First-principles data

At the r2SCAN level, rock-salt TbN shows an average LO phonon energy of 63 meV.
At the r2SCAN level, Sr₅Ta₄O₁₅ (P3̄c1, #165) shows an average LO phonon energy of 65 meV.
At the r2SCAN level, Cs₂NaCo(CN)₆ (P2₁/c, #14) shows an average LO phonon energy of 16 meV.
According to r2SCAN, CuPS3 (C2/m) has an average LO phonon energy of 43 meV.
According to r2SCAN+rVV10 and r2SCAN, BaCaAg2As2 (P-3m1) has an average LO phonon energy of 15 meV.
According to r2SCAN+rVV10 and r2SCAN, BaSr2CaSb2O (I4mm) has an average LO phonon energy of 25 meV.
According to r2SCAN+rVV10 and r2SCAN, Ba₃In₂As₄ (C2/c, #15) has an average LO phonon energy of 19 meV.
According to r2SCAN, half-Heusler TaRhSn has an average LO phonon energy of 31 meV.
According to r2SCAN, ordered Mg₀.₁₂₅Zn₀.₈₇₅O (Cm, #8) has an average LO phonon energy of 71 meV.
At the r2SCAN level, alpha-Bi₂Ti₄O₁₁ shows an average LO phonon energy of 76 meV.
According to r2SCAN, Y₃Sb₅O₁₂ (I4̄3m, #217) has an average LO phonon energy of 54 meV.
At the r2SCAN+rVV10 and r2SCAN level, Pb₅S₂I₆ (C2/m, #12) shows an average LO phonon energy of 15 meV.
At the r2SCAN level, ordered Sn₀.₈₇₅Ge₀.₁₂₅O₂ (Immm, #71) shows an average LO phonon energy of 72 meV.
At the r2SCAN level, BaCeN₂ (P6₃/mmc, #194) shows an average LO phonon energy of 56 meV.
According to r2SCAN, PtAsP (P2₁3, #198) has an average LO phonon energy of 32 meV.
According to r2SCAN, 3C-SiC (F-43m) has an average LO phonon energy of 121 meV.
At the r2SCAN+rVV10 and r2SCAN level, GeAs₂ (Pbam, #55) shows an average LO phonon energy of 25 meV.
At the r2SCAN level, CsIO₃ (R3m, #160) shows an average LO phonon energy of 29 meV.
According to r2SCAN, anti-bixbyite Mg₃As₂ has an average LO phonon energy of 37 meV.
At the r2SCAN+rVV10 and r2SCAN level, ordered GeSe₀.₇₅S₀.₂₅ (P1̄, #2) shows an average LO phonon energy of 28 meV.
At the r2SCAN level, YAgOTe (P4/nmm, #129) shows an average LO phonon energy of 31 meV.